DFT results

CuAu-type NaBi was studied in vdW-DF-cx, where its unit-cell volume equals 56.38 Å³ and its number of formula units Z equals 1.
Within rVV10, triclinic C13H17F2N5O2Pt in P-1 is found to have a unit cell volume of 751.8 Å³ and a number of formula units Z of 2.
Within r2SCAN+D4, orthorhombic LiNO3·3H2O in Cmcm is found to have a unit-cell volume of 491.1 Å³ and a number of formula units Z of 4.
Within PET-OMat-S (machine-learned potential), tetragonal CoNiAl2 in P4/mmm is found to have a unit cell volume of 47.36 Å³ and a number of formula units Z of 1.
monoclinic PdS2 in C2/m was studied in r2SCAN+rVV10, where its unit cell volume (Z = 6) equals 338.8 Å³.
Within PET-OMat-S+D3(BJ) (machine-learned potential), LuTaO4 in R-3m is found to have a cell volume (hexagonal axes, Z = 3) of 195.7 Å³ and a volume per atom of 10.87 Å³.
Rb2LiCrBr6 in P-3m1 was studied in r2SCAN+rVV10, where its unit-cell volume (Z = 1) equals 289.1 Å³.
Within PET-MAD-S 1.6+D3(BJ) (machine-learned potential), monoclinic InGaSeTe in Cm is found to have a volume of the unit cell of 478.0 Å³ and a number of formula units Z of 4.
monoclinic BeGa2O4 in P21/m was studied in r²SCAN, where its unit cell volume (14 atoms) equals 157.2 Å³ and its volume per atom equals 11.23 Å³.
hexagonal Hf2GaC in P63/mmc was studied in rev-vdW-DF2, where its unit-cell volume equals 129.2 Å³, its number of atoms in the cell equals 8 and its volume per atom equals 16.15 Å³.
hexagonal RuPt in P-6m2 was studied in PET-OMat-S (machine-learned potential), where its unit cell volume equals 29.40 Å³ and its number of formula units Z equals 1.
Within r2SCAN+SOC, tetragonal HfNbRuZn in I4/mmm is found to have a unit cell volume (Z = 4) of 265.5 Å³.
orthorhombic CsC in Pnma was studied in PET-MAD-S 1.6+D3(BJ) (machine-learned potential), where its unit cell volume equals 493.0 Å³ and its number of atoms in the cell equals 16.
TiMo3Se8 in P-6m2 was studied in rVV10, where its unit-cell volume (12 atoms) equals 260.0 Å³.
Within r²SCAN, AuZr3N2 in Cmcm is found to have a unit cell volume of 353.0 Å³ and a number of atoms in the cell of 24.
Within PET-OMat-S (machine-learned potential), umangite (Cu3Se2) is found to have a cell volume (10 atoms) of 176.6 Å³.
Within r²SCAN, rhombohedral Hf2C in R-3m is found to have a unit-cell volume (hexagonal axes, Z = 3) of 147.1 Å³.
Within HSE12, orthorhombic TaRuNiCu in Pmmm is found to have a cell volume V (4 atoms) of 52.43 Å³ and a volume per atom of 13.11 Å³.
Within GGA-PBE, Ruddlesden-Popper Sr3Cr2O7 is found to have a cell volume (Z = 2) of 296.6 Å³.
Within GGA-PBEsol, tetragonal CsGdTe4 in P4/nbm is found to have a unit cell volume of 432.8 Å³, a number of atoms in the cell of 12 and a volume per atom of 36.07 Å³.
MgScGe2 in P4/mmm was studied in HSE, where its conventional cell volume equals 74.01 Å³ and its number of formula units Z equals 1.
Within SevenNet-l3i5 (machine-learned potential), ScLaBiFeO6 in R3 (remark: not the ground state) is found to have a cell volume V (hexagonal axes) of 398.3 Å³ and a number of formula units Z of 3.
Within r²SCAN, hexagonal Ce2Mn3Cu9As7 in P-6 is found to have a conventional cell volume of 339.1 Å³ and a number of formula units Z of 1.
Within r²SCAN, cubic CaScIn2 in Fm-3m is found to have a unit-cell volume of 400.0 Å³, a number of atoms in the cell of 16 and a volume per atom of 25.00 Å³.